DFT results

## SrCa5P4 (P-3m1), element: Sr
PBEsol, harmonic, at constant volume results
harmonic lattice specific heat at 298 K computed with the PBEsol functional: 232 J/(mol K)

## ordered Sr0.5Ca0.5Mg2Sb2 (C2/m, #12)
DFT (PBEsol) results
average linear thermal expansion coefficient at 300 K: 13.77 ppm/K
Grüneisen constant γ at 300 K: 1.251
isobaric heat capacity at 300 K: 120.40 J/(mol K)
entropy at 298.15 K: 185.20 J/(mol K)